Simulation summary

When Mo3Ti3B4 (space group Amm2) is calculated with r2SCAN, the volume of the unit cell is 225.8 Å³ and the number of formula units Z is 2.
We ran HSE06 on WHfSi (space group Pnma) and found that its unit cell volume is 197.1 Å³ and its number of formula units Z is 4.
We ran GFN1-xTB (tight binding) on wurtzite GaAs and found that its unit-cell volume is 96.25 Å³ and its number of formula units Z is 2.
When Ir3Tb2Si5 (space group Ibam) is calculated with r2SCAN, the conventional cell volume (Z = 4) is 660.8 Å³ and the volume per atom is 16.52 Å³.
We ran r2SCAN+rVV10 on MnPbSrS4 (space group Fdd2) and found that its unit-cell volume (224 atoms) is 5690 Å³.
We ran WC on famatinite-type GaIn3As4 and found that its unit-cell volume is 436.2 Å³ and its number of atoms in the cell is 16.
When CoNiPt2 (space group P-6m2) is calculated with SOGGA, the unit-cell volume is 103.4 Å³ and the number of formula units Z is 2.
When Hg2SiSe3S (space group P1) is calculated with r2SCAN, the volume of the conventional unit cell is 180.6 Å³ and the number of atoms in the cell is 7.
We ran r2SCAN on CuZrHf2 (space group P4/mmm) and found that its unit cell volume (4 atoms) is 78.72 Å³.
We ran LDA on SnPbCS (space group R3m) and found that its unit cell volume (hexagonal axes, 12 atoms) is 280.3 Å³.
When double perovskite TaInCa2O6 is calculated with PBE, the volume of the conventional unit cell (Z = 2) is 256.6 Å³.
We ran r2SCAN on Au5PdCa8 (space group I-4) and found that its conventional cell volume is 734.2 Å³ and its number of formula units Z is 2.
When SnIn9LiSe4S12 (space group Pmm2) is calculated with r2SCAN+rVV10, the unit cell volume (Z = 1) is 647.7 Å³ and the volume per atom is 23.99 Å³.
When TaLi2AsO6 (space group P4/m) is calculated with PBE, the unit cell volume (10 atoms) is 105.7 Å³.
We ran PET-OMat-S (machine-learned potential) on WTeO6 (space group P6/mmm) and found that its volume of the conventional unit cell (24 atoms) is 367.4 Å³ and its volume per atom is 15.31 Å³.
When HgZnCdMgS4 (space group I-4) is calculated with PBEsol, the conventional cell volume is 364.9 Å³ and the number of formula units Z is 2.
When GaZn2MgLiO5 (space group C2) is calculated with r2SCAN, the unit cell volume (Z = 4) is 456.4 Å³.
When Pb2O3 (space group R-3c) is calculated with r2SCAN, the unit-cell volume (hexagonal axes, 30 atoms) is 485.7 Å³.
When Ba2SrTi3O9 (space group P-3m1) is calculated with r2SCAN+rVV10, the cell volume (Z = 1) is 185.5 Å³ and the volume per atom is 12.37 Å³.
We ran r2SCAN on Sc5SbSe5 (space group C2/m) and found that its unit cell volume is 505.6 Å³, its number of formula units Z is 2 and its volume per atom is 22.98 Å³.
We ran LDA on cubic GaP and found that its volume of the unit cell (Z = 4) is 157.2 Å³.
When monoclinic fergusonite NbLuO4 is calculated with HSE06, the unit-cell volume (24 atoms) is 285.2 Å³ and the volume per atom is 11.88 Å³.
When C10H10Cl2CdN6O2 (space group P-1) is calculated with r2SCAN+D3(BJ), the unit-cell volume (Z = 1) is 328.9 Å³ and the volume per atom is 10.61 Å³.
When Mo2NbO6 (space group P42/mnm) is calculated with r2SCAN, the volume of the conventional unit cell (Z = 2) is 205.2 Å³.
When YLaS2 (space group R3m) is calculated with r2SCAN, the volume of the unit cell (hexagonal axes) is 284.0 Å³ and the number of formula units Z is 3.
We ran r2SCAN on Ga4Pd2Sc (space group R-3m) and found that its unit cell volume (hexagonal axes, Z = 3) is 349.8 Å³ and its volume per atom is 16.66 Å³.
We ran LDA on ZrSi2 (space group Cmcm) and found that its volume of the unit cell is 192.2 Å³ and its number of formula units Z is 4.
We ran PBE on SnEuN2 (space group P3m1) and found that its conventional cell volume (4 atoms) is 73.49 Å³.
We ran LDA on NaInO (space group P4/mmm) and found that its unit cell volume (3 atoms) is 47.12 Å³.
We ran PBEsol on Nb2Ta3MoC3 (space group P3m1) and found that its unit cell volume is 121.1 Å³, its number of formula units Z is 1 and its volume per atom is 13.45 Å³.
When W2Ta2S7Se (space group P3m1) is calculated with rev-vdW-DF2, the volume of the conventional unit cell (12 atoms) is 226.9 Å³.
When Al3CuNb2 (space group R-3m) is calculated with r2SCAN+rVV10, the unit cell volume (hexagonal axes) is 269.8 Å³ and the number of formula units Z is 3.